Calculations on Co3Zn2 (R-3m) with DFT-r2SCAN yield an enthalpy of formation of 0.04 eV/atom. With vdW-DF2, we obtain for RbCsMgCl4 (I4mm) an enthalpy of formation of -2.40 eV/atom. With DFT-r2SCAN, we obtain for Y10PtIn3 (P63/mmc) an enthalpy of formation of -0.54 eV/atom. Calculations on Ca3Rh2Ag (P4/mmm) with DFT-r2SCAN yield an enthalpy of formation of -0.31 eV/atom. Calculations on AgInSTe (I212121) with r2SCAN+SOC (remark: doubtful: it includes the strain energy of another functional's geometry) yield an enthalpy of formation of -0.45 eV/atom. Calculations on Sr3Ir (P6322) with DFT-PBEsol yield an enthalpy of formation of -0.10 eV/atom. With DFT-r2SCAN, we obtain for Nb3Al2C (P4132) an enthalpy of formation of -0.56 eV/atom. Calculations on K3BP2 (C2/c) with r2SCAN+rVV10 yield an enthalpy of formation of -0.54 eV/atom. Calculations on KInSb3P (Pnma) with DFT-r2SCAN yield an enthalpy of formation of -0.28 eV/atom. With DFT-r2SCAN, we obtain for YCoNi (P-6m2) an enthalpy of formation of -0.14 eV/atom. With DFT-PBEsol, we obtain for Ga3O (P6322) an enthalpy of formation of -0.36 eV/atom. Calculations on NaIn2GaF6 (Fm-3m) with DFT-r2SCAN yield an enthalpy of formation of -2.50 eV/atom.